{"compound": "Ag₃(SO₄)F", "space_group": "P4̄3m, #215", "method": "DFT-r2SCAN", "electron–LO-phonon coupling constant αe": 2.32, "electron polaron binding energy [meV]": 92, "electron effective mass including polaronic renormalisation [m_0]": 0.68, "valence-band Fröhlich constant": 4.18, "binding energy of the hole polaron [meV]": 170, "effective mass of the hole polaron [m_0]": 3.8}
{"compound": "CaSc₂AlO", "space_group": "P4/mmm, #123", "method": "LAK", "average DOS within approximately ±0.2 eV of the Fermi level [states/eV per atom]": 0.523}
{"compound": "NbW₃Se₇Te", "space_group": "P3m1, #156", "method": "GFN1-xTB (tight binding)", "average DOS within approximately ±0.4 eV of the Fermi level [states/eV per atom]": 0.384, "shear modulus (VRH average) [GPa]": 31.82, "Hill Young's modulus EH [GPa]": 80.72, "elastic stiffness constant C11 [GPa]": 129.0, "elastic stiffness constant C12 [GPa]": 36.83, "elastic stiffness constant C13 [GPa]": 24.39}
{"compound": "amorphous Zr53Ba47 oxynitride with 30% N", "method": "r²SCAN+rVV10", "remark": "a learned potential made the glass", "density [g/cc]": 5.34}